{"formula": "thortveitite-type Ca2As2O7", "sg": "C2/m", "xc": "DFT (r2SCAN)", "conventional cell volume [Å³]": 316.8, "number of atoms in the cell": 22}
{"formula": "ordered Mg₀.₆Zn₀.₄S₀.₂Te₀.₈", "sg": "#8", "xc": "DFT (r2SCAN)", "conventional cell volume (20 atoms) [Å³]": 591.3}
{"formula": "MnPd₃O₆", "sg": "#65", "xc": "hybrid DFT (HSE06)", "conventional cell volume (Z = 2) [Å³]": 219.7}
{"formula": "LaAlH₆", "sg": "#166", "xc": "DFT (r2SCAN)", "conventional cell volume (hexagonal axes) [Å³]": 227.9, "number of formula units Z": 3}
{"formula": "In₂TaVO₈", "sg": "#38", "xc": "revPBE", "conventional cell volume [Å³]": 362.5, "number of atoms in the cell": 24}
{"formula": "Mn₂₂CoB₆", "sg": "#225", "xc": "DFT (r2SCAN)", "conventional cell volume [Å³]": 1289, "number of atoms in the cell": 116}
{"formula": "Nb₄ZrS₉Te", "sg": "#156", "xc": "r2SCAN+D3(BJ)", "conventional cell volume (15 atoms) [Å³]": 310.4}
{"formula": "Sr₂AuO₂F", "sg": "#166", "xc": "PET-OMAD-S (machine-learned potential)", "conventional cell volume (hexagonal axes) [Å³]": 338.3, "number of formula units Z": 3}
{"formula": "CsNa₂CuSe₂", "sg": "#99", "xc": "DFT (LDA)", "conventional cell volume (6 atoms) [Å³]": 168.2}
{"formula": "Zr₄FeN₂", "sg": "#63", "xc": "DFT (r2SCAN)", "conventional cell volume (28 atoms) [Å³]": 423.6}
{"formula": "In₄NAs₃", "sg": "#25", "xc": "DFT (r2SCAN)", "conventional cell volume (Z = 1) [Å³]": 197.1}
{"formula": "Er₂Fe₁₅Co₂", "sg": "#166", "xc": "DFT (r2SCAN)", "conventional cell volume (hexagonal axes) [Å³]": 768.9, "number of formula units Z": 3}
{"formula": "MnNi₂Al₃", "sg": "#123", "xc": "hybrid DFT (HSE06)", "remark": "doubtful: the cell isn't fully relaxed", "conventional cell volume (6 atoms) [Å³]": 77.04}
{"formula": "Na2PtH6", "sg": "Fm-3m", "xc": "SevenNet-l3i5 (machine-learned potential)", "conventional cell volume (36 atoms) [Å³]": 397.4}
{"formula": "germanium(IV) sulfide (GeS₂)", "sg": "#136", "xc": "DFT (r2SCAN)", "conventional cell volume (6 atoms) [Å³]": 120.9, "volume per atom [Å³]": 20.16}
{"formula": "Pd3Ni3GeSi2", "sg": "P-6", "xc": "DFT (r2SCAN)", "conventional cell volume (Z = 1) [Å³]": 114.8}
{"formula": "Mg₂Mn₃AlTe₈", "sg": "#166", "xc": "DFT-PBEsol", "conventional cell volume (hexagonal axes) [Å³]": 1160, "number of atoms in the cell": 42}
{"formula": "PdAgZn₂", "sg": "#123", "xc": "DFT-PBEsol", "conventional cell volume (4 atoms) [Å³]": 57.98}
{"formula": "actinium oxyiodide (AcOI)", "sg": "#129", "xc": "DFT-PBE", "conventional cell volume [Å³]": 191.1, "number of atoms in the cell": 6}
{"formula": "Ti₆Ga₂O", "sg": "#225", "xc": "MACE-MPA-0 (machine-learned potential)", "conventional cell volume (Z = 4) [Å³]": 543.8}
{"formula": "TaSn3SSe7", "sg": "P3m1", "xc": "HSE06+D3(BJ)", "conventional cell volume (12 atoms) [Å³]": 277.7, "volume per atom [Å³]": 23.14}
{"formula": "PtB", "sg": "Fmmm", "xc": "DFT (r2SCAN)", "conventional cell volume (16 atoms) [Å³]": 219.3}
{"formula": "Ga₄TiO₈", "sg": "#12", "xc": "PET-OMat-S (machine-learned potential)", "conventional cell volume [Å³]": 302.3, "number of atoms in the cell": 26}
{"formula": "CaPbC4N4S4", "sg": "C2", "xc": "PET-OMAD-S (machine-learned potential)", "conventional cell volume [Å³]": 492.5, "number of atoms in the cell": 28}